Simulation summary

C₄Hf₂TaV (space group R3̄m) by WC -> DOS near E_F (about ±0.4 eV) 0.337 states/eV per atom
CoGaRuSi (space group F4̄3m), neutral Ru on the Co site (RuCo), 32-atom supercell by HSE06 hybrid DFT -> DOS near E_F (about ±0.4 eV) 0.168 states/eV per atom
Hf2CoNi2Si4 (space group P3m1) by MS0 -> DOS near E_F (about ±0.4 eV) 0.504 states/eV per atom
Sr2AuCu (space group P21/m), Na substituting for Sr (next to 3 Au and 4 Cu), 1 in 16 by WC -> DOS near E_F (about ±0.4 eV) 0.485 states/eV per atom
AsHfMo (space group P31m), neutral interstitial O (Oᵢ), 27-atom supercell by DFT (PBEsol) -> DOS near E_F (about ±0.4 eV) 0.405 states/eV per atom
MgRuAs (space group P-62m), neutral As vacancy (next to 3 Mg and 6 Ru), 54-atom cell by v2-sregTM -> DOS near E_F (about ±0.4 eV) 0.510 states/eV per atom
GaNiZr₄ (space group P4/mcc) by WC -> DOS near E_F (about ±0.4 eV) 1.274 states/eV per atom
HfSe₄V (space group P3̄m1), (1,1) superlattice by r2SCAN+D3(BJ) -> DOS near E_F (about ±0.4 eV) 0.397 states/eV per atom, spin polarization P close to the Fermi level 73.33 %, maximum local spin moment 1.450 μ_B
C₆TiW₃Zr₂ (space group P4mm) by DFT-LDA -> DOS near E_F (about ±0.4 eV) 0.388 states/eV per atom
TiVO4 (space group Pnc2), neutral O vacancy (next to 1 Ti and 2 V), 24-atom cell by DFT (PBEsol) -> DOS near E_F (about ±0.4 eV) 0.440 states/eV per atom, spin polarization P close to the Fermi level 87.48 %, total spin moment m_s of the cell 6 μ_B, maximum local spin moment 1.103 μ_B
Cr₅MgSe₈ (space group I4̄m2) by SOGGA -> DOS near E_F (about ±0.4 eV) 0.304 states/eV per atom, spin polarization P close to the Fermi level 97.30 %, maximum local spin moment 3.475 μ_B
AlGaSe₄Y₆ (space group C2/m), ε_biax = +0.5% in the (001) plane by r2SCAN meta-GGA -> DOS near E_F (about ±0.4 eV) 0.242 states/eV per atom, energy relative to the unstrained structure 0.466 meV/atom, mean in-plane stress σ_∥ (positive = tensile) 0.569 GPa